DFT results

[HSE06 + spin-orbit coupling] orthorhombic Ca₃Te₂Se in Immm, valence-band holes: thermopower at 600 K for a doping level of 1e+18 cm⁻³ = 498 uV/K, thermopower at 600 K for a doping level of 1e+19 cm⁻³ = 306 uV/K, thermopower at 600 K for a doping level of 1e+20 cm⁻³ = 150 uV/K, thermopower at 600 K for a doping level of 1e+21 cm⁻³ = 51 uV/K
[r2SCAN + spin-orbit coupling] AgBSe2 in I-42d, holes: thermopower at 600 K for a doping level of 1e+18 cm⁻³ = 727 uV/K, thermopower at 600 K for a doping level of 1e+19 cm⁻³ = 530 uV/K, thermopower at 600 K for a doping level of 1e+20 cm⁻³ = 337 uV/K, thermopower at 600 K for a doping level of 1e+21 cm⁻³ = 165 uV/K
[r2SCAN + spin-orbit coupling] monoclinic Ta₁₂WO₃₃ in C2, valence-band holes (remark: The holes are so heavy that they may hop rather than move in bands, which the calculation assumes): thermopower at 600 K for a doping level of 1e+18 cm⁻³ = 724 uV/K, thermopower at 600 K for a doping level of 1e+19 cm⁻³ = 526 uV/K, thermopower at 600 K for a doping level of 1e+20 cm⁻³ = 325 uV/K, thermopower at 600 K for a doping level of 1e+21 cm⁻³ = 94 uV/K
[r2SCAN + spin-orbit coupling] orthorhombic Y(NH₃)(BH₄)₃ (monoammine yttrium borohydride) in Cmc2₁, valence-band holes: thermopower at 600 K for a doping level of 1e+18 cm⁻³ = 758 uV/K, thermopower at 600 K for a doping level of 1e+19 cm⁻³ = 559 uV/K, thermopower at 600 K for a doping level of 1e+20 cm⁻³ = 362 uV/K, thermopower at 600 K for a doping level of 1e+21 cm⁻³ = 176 uV/K
[HSE] rhombohedral TlTbTe₂ in R3̄m, conduction electrons: thermopower at 600 K for a doping level of 1e+18 cm⁻³ = -675 uV/K, thermopower at 600 K for a doping level of 1e+19 cm⁻³ = -477 uV/K, thermopower at 600 K for a doping level of 1e+20 cm⁻³ = -281 uV/K, thermopower at 600 K for a doping level of 1e+21 cm⁻³ = -98 uV/K
[r2SCAN + spin-orbit coupling] orthorhombic YMoB₄ in Pbam, conduction electrons (remark: The undoped crystal's own electrons and holes change the coefficient by 10 μV/K or more up to 10¹⁸ per cm³ at 300 K, up to 10¹⁹ at 600 K and up to 10²⁰ at 900 K, and the second set's often at heavier doping and lower temperature too. Those values hang on the gap, and on giving electrons and holes the same relaxation time. r2SCAN usually makes a gap too narrow. HSE06 gives these bands a gap of 0.54 eV): thermopower at 600 K for a doping level of 1e+18 cm⁻³ = -14 uV/K, thermopower at 600 K for a doping level of 1e+19 cm⁻³ = -195 uV/K, thermopower at 600 K for a doping level of 1e+20 cm⁻³ = -302 uV/K, thermopower at 600 K for a doping level of 1e+21 cm⁻³ = -133 uV/K
[HSE06 + spin-orbit coupling] Ag3Sn2Ge3P6 in I-43m, holes: thermopower at 600 K for a doping level of 1e+18 cm⁻³ = 26 uV/K, thermopower at 600 K for a doping level of 1e+19 cm⁻³ = 421 uV/K, thermopower at 600 K for a doping level of 1e+20 cm⁻³ = 262 uV/K, thermopower at 600 K for a doping level of 1e+21 cm⁻³ = 57 uV/K
[HSE06 + spin-orbit coupling] orthorhombic Mg₂InPN₄ in Pmn2₁, conduction electrons: thermopower at 600 K for a doping level of 1e+18 cm⁻³ = -434 uV/K, thermopower at 600 K for a doping level of 1e+19 cm⁻³ = -241 uV/K, thermopower at 600 K for a doping level of 1e+20 cm⁻³ = -87 uV/K
[HSE06 + spin-orbit coupling] trigonal ZnPdTeO₆ in P3̄1c, conduction electrons: thermopower at 600 K for a doping level of 1e+18 cm⁻³ = -754 uV/K, thermopower at 600 K for a doping level of 1e+19 cm⁻³ = -556 uV/K, thermopower at 600 K for a doping level of 1e+20 cm⁻³ = -358 uV/K, thermopower at 600 K for a doping level of 1e+21 cm⁻³ = -169 uV/K
[r2SCAN + spin-orbit coupling] orthorhombic CaNb₂O₄ in Pbcm, conduction electrons: thermopower at 600 K for a doping level of 1e+18 cm⁻³ = -709 uV/K, thermopower at 600 K for a doping level of 1e+19 cm⁻³ = -511 uV/K, thermopower at 600 K for a doping level of 1e+20 cm⁻³ = -314 uV/K, thermopower at 600 K for a doping level of 1e+21 cm⁻³ = -130 uV/K
[HSE06 + spin-orbit coupling] orthorhombic YAuTe₂ in Amm2, valence-band holes: thermopower at 600 K for a doping level of 1e+18 cm⁻³ = -2 uV/K, thermopower at 600 K for a doping level of 1e+19 cm⁻³ = -2 uV/K, thermopower at 600 K for a doping level of 1e+20 cm⁻³ = -2 uV/K, thermopower at 600 K for a doping level of 1e+21 cm⁻³ = -3 uV/K
[r2SCAN + spin-orbit coupling] triclinic Rb₄H₄Te₂O₁₀·10H₂O in P1̄, conduction electrons: thermopower at 600 K for a doping level of 1e+18 cm⁻³ = -562 uV/K, thermopower at 600 K for a doping level of 1e+19 cm⁻³ = -365 uV/K, thermopower at 600 K for a doping level of 1e+20 cm⁻³ = -180 uV/K, thermopower at 600 K for a doping level of 1e+21 cm⁻³ = -44 uV/K